First-principles data

Task: estimate the r²SCAN result for LaScS2 [R-3m].
Answer: field gradient Vzz (La) -6.22 ×10²¹ V/m², field gradient's asymmetry (La) 0.00, quadrupole coupling size (La) 31.0 MHz, highest NQR line (La) 6.63 MHz, field gradient Vzz (Sc) 0.00 ×10²¹ V/m² and field gradient Vzz (S) -0.25 ×10²¹ V/m²

Q: What does GGA-PBEsol give for KYS2 [R-3m] (+1% biaxial strain in the (11-20) plane)?
A: The lowest optical phonon at the zone centre (negative if imaginary) is 99.56 cm⁻¹, the mean electronic relative permittivity is 4.970 and the long-wavelength refractive index (mean over directions) is 2.229.

Q: What does HSE give for an O vacancy in La2OSeF2 [R-3m] (remark: further charges may be stable)?
A: The transition level above valence band (-1/-2) is 3.61 eV and the transition level below conduction band (-1/-2) is 0.15 eV.

Task: estimate the r²SCAN+rVV10 with HSE06 band edges result for a Hg vacancy in HgCdTe2 [P-4m2].
Answer: transition level above valence band (0/-2) 0.25 eV and transition level below conduction band (0/-2) 0.47 eV